Computed values

At the DFT-r2SCAN level, Hf$_{4}$C$_{3}$N (R$\bar{3}$m, no. 166) shows a cell volume V (hexagonal axes) of 295.2 Å³ and a number of formula units Z of 3.

At the MACE-MPA-0 (machine-learned potential) level, LiAuSb (P4/nmm, no. 129) shows a cell volume V of 138.5 Å³ and a number of formula units Z of 2.

At the PET-OMat-S (machine-learned potential) level, CdIrZn$_{2}$ (I$\bar{4}$m2, no. 119) shows a cell volume V (8 atoms) of 125.6 Å³.

According to DFT-r2SCAN, Li$_{2}$TiBO$_{5}$ (P4/nmm, no. 129) has a cell volume V of 165.1 Å³ and a number of atoms in the cell of 18.

According to PET-OMat-S (machine-learned potential), PbCdSSe (Pmm2, no. 25) has a cell volume V (Z = 1) of 131.9 Å³.

According to r2SCAN+U, Tl$_{3}$AgPu$_{2}$O$_{9}$ (P$\bar{3}$m1, no. 164) has a cell volume V of 237.9 Å³ and a number of formula units Z of 1.

According to CHGNet 0.3.0 (machine-learned potential), Ga$_{3}$P$_{2}$Sb (Cm, no. 8) has a cell volume V (Z = 4) of 555.3 Å³ and a volume per atom of 23.14 Å³.

At the PET-OMat-S (machine-learned potential) level, WAl$_{4}$ (Cm, no. 8) shows a cell volume V (Z = 6) of 483.9 Å³.

According to DFT-r2SCAN, Ba$_{2}$LaNbO$_{6}$ (C2/m, no. 12) has a cell volume V of 323.2 Å³, a number of atoms in the cell of 20 and a volume per atom of 16.16 Å³.

At the DFT-r2SCAN level, cubic Ca$_{2}$Si shows a cell volume V of 367.1 Å³ and a number of formula units Z of 4.

At the PBE+U level, Eu$_{2}$Pt$_{2}$Sn (P4/mbm, no. 127) shows a cell volume V (Z = 2) of 248.7 Å³ and a volume per atom of 24.87 Å³.

According to DFT-PBEsol, Sn$_{4}$Si$_{7}$C (P3m1, no. 156) has a cell volume V of 275.0 Å³ and a number of formula units Z of 1.

At the DFT-PBEsol level, ReGeSb (P4/nmm, no. 129) shows a cell volume V of 107.0 Å³ and a number of atoms in the cell of 6.

At the PET-OMat-S (machine-learned potential) level, CsPb4As3 (P4/mmm) shows a cell volume V (8 atoms) of 291.6 Å³ and a volume per atom of 36.45 Å³.

According to DFT-PBEsol, MnIr$_{3}$ (Pm$\bar{3}$m, no. 221) has a cell volume V of 53.72 Å³ and a number of atoms in the cell of 4.

According to DFT-PBEsol, La$_{3}$In$_{2}$ (Immm, no. 71) has a cell volume V of 305.6 Å³ and a number of formula units Z of 2.

According to MACE-MPA-0 (machine-learned potential), Y$_{3}$Ag$_{8}$ (C2/m, no. 12) has a cell volume V of 460.4 Å³, a number of formula units Z of 2 and a volume per atom of 20.93 Å³.

At the r2SCAN+rVV10 level, ScOI (P4/nmm, no. 129) shows a cell volume V of 124.9 Å³ and a number of formula units Z of 2.

At the PBE+U level, K$_{2}$MnAlF$_{7}$ (Imma, no. 74) shows a cell volume V of 653.8 Å³, a number of atoms in the cell of 44 and a volume per atom of 14.86 Å³.

According to DFT-r2SCAN, Ca(O$_{2}$)$_{2}$ (I4$_{1}$/amd, no. 141) has a cell volume V (20 atoms) of 281.8 Å³.

At the DFT-PBEsol level, Zn$_{4}$S$_{2}$SeTe (P$\bar{4}$m2, no. 115) shows a cell volume V (8 atoms) of 176.1 Å³.

According to r2SCAN+rVV10, christelite (Cu$_{2}$Zn$_{3}$(SO$_{4}$)$_{2}$(OH)$_{6}$·4H$_{2}$O) has a cell volume V (Z = 1) of 348.7 Å³.

According to PBE+D3, ZnCdSn$_{2}$O$_{6}$ (Cm, no. 8) has a cell volume V of 270.7 Å³ and a number of atoms in the cell of 20.

According to DFT-PBEsol, Cd3SbCl3 (Pm) has a cell volume V of 234.6 Å³ and a number of formula units Z of 1.

At the r2SCAN+rVV10 level, CaCuBi (P6$_{3}$/mmc, no. 194) shows a cell volume V of 146.2 Å³ and a number of atoms in the cell of 6.

According to DFT-r2SCAN, CaCu$_{6}$O$_{8}$ (Fm$\bar{3}$m, no. 225) has a cell volume V (Z = 4) of 767.4 Å³.

According to PET-OMat-S+D3(BJ) (machine-learned potential), ScCuS$_{2}$ (P3m1, no. 156) has a cell volume V of 70.27 Å³ and a number of formula units Z of 1.

According to SevenNet-l3i5 (machine-learned potential), Ag$_{2}$CuTiSe$_{4}$ (I$\bar{4}$, no. 82) has a cell volume V (16 atoms) of 406.0 Å³.

At the DFT-HSE06 level, Hg$_{3}$ZnTe$_{4}$ (Amm2, no. 38) shows a cell volume V of 536.9 Å³ and a number of formula units Z of 2.

At the DFT-r2SCAN level, Cu$_{4}$Te$_{2}$SI (I$\bar{4}$2m, no. 121) shows a cell volume V (Z = 2) of 371.0 Å³.

According to DFT-r2SCAN, Be$_{2}$PN$_{3}$ (Cmc2$_{1}$, no. 36) has a cell volume V (24 atoms) of 187.4 Å³.

At the r2SCAN+rVV10 level, Sn$_{5}$C$_{4}$Ge (R3m, no. 160) shows a cell volume V (hexagonal axes) of 540.6 Å³, a number of atoms in the cell of 30 and a volume per atom of 18.02 Å³.